DFT results

## shandite-type Ni3Sn2S2
MACE-MPA-0 (machine-learned potential) results
volume of the conventional unit cell (hexagonal axes, Z = 3): 345.1 Å³

## Nb3Mo5 intermetallic (space group Cmmm)
r²SCAN results
cell volume (Z = 2): 262.7 Å³

## monoclinic LiVO3
r²SCAN results
conventional cell volume: 464.8 Å³
number of atoms in the cell: 40

## delafossite AgInO2 (space group R-3m)
HSE06 results
volume of the unit cell (hexagonal axes): 177.6 Å³
number of formula units Z: 3
volume per atom: 14.80 Å³

## Zr4NiCu intermetallic (space group I422)
EAM (force field) results
unit cell volume: 215.3 Å³
number of atoms in the cell: 12

## C20H14Br2O2 (space group P-1)
r2SCAN+rVV10 results
volume of the conventional unit cell (Z = 2): 805.6 Å³

## K3NaSiCN4 (space group Cm)
r²SCAN results
unit cell volume: 378.1 Å³
number of formula units Z: 2

## hafnium manganese phosphide (HfMn2P2) (space group I4/mmm)
PBEsol results
volume of the unit cell (Z = 2): 127.5 Å³

## rock salt ScAs (space group Fm-3m)
r²SCAN results
conventional cell volume: 164.1 Å³
number of formula units Z: 4

## Mn3Zn7 (space group C2/m)
r²SCAN results
volume of the conventional unit cell (20 atoms): 279.6 Å³
volume per atom: 13.98 Å³

## WGeAs (space group C2/m)
PBEsol results
unit cell volume (Z = 4): 198.8 Å³

## BaBe2(PO4)2 (space group C2/c)
r²SCAN results
unit cell volume: 678.6 Å³
number of formula units Z: 4

## HfNb2CN2 (space group C2/m)
PBEsol results
volume of the conventional unit cell: 264.2 Å³
number of atoms in the cell: 24

## Li2BiSbTe4 (space group Pmma)
SevenNet-l3i5 (machine-learned potential) results
volume of the unit cell: 479.9 Å³
number of atoms in the cell: 16

## CaHfCd6 (space group P4/mmm)
PBEsol results
cell volume V (8 atoms): 173.6 Å³

## Ba2N6BrF (space group Pm)
PBEsol results
unit cell volume (10 atoms): 187.6 Å³
volume per atom: 18.76 Å³

## Ag6Au2Te3Se (space group R3)
r²SCAN results
cell volume V (hexagonal axes): 890.2 Å³
number of atoms in the cell: 36

## calcium zinc silicide (Ca3Zn2Si3) (space group Cmcm)
r²SCAN results
cell volume (32 atoms): 697.9 Å³

## RuPd5 intermetallic (space group P-62m)
SCAN+rVV10 results
cell volume V: 86.78 Å³
number of atoms in the cell: 6

## TaW2 intermetallic (space group Cmmm)
PBEsol results
volume of the conventional unit cell: 195.0 Å³
number of formula units Z: 4
volume per atom: 16.25 Å³

## zinc aluminum telluride (Zn3Al2Te6) (space group C2)
HSE06 results
conventional cell volume: 665.7 Å³
number of formula units Z: 2
volume per atom: 30.26 Å³

## rock salt GeTe
r2SCAN+rVV10 results
cell volume V: 211.8 Å³
number of atoms in the cell: 8
volume per atom: 26.48 Å³

## Fr2HfCl6 (space group P-3m1)
PET-MAD-S 1.6 (machine-learned potential) results
volume of the unit cell: 287.8 Å³
number of formula units Z: 1

## SnGe2SiO8 (space group Pmmm)
SevenNet-l3i5 (machine-learned potential) results
volume of the conventional unit cell: 120.2 Å³
number of formula units Z: 1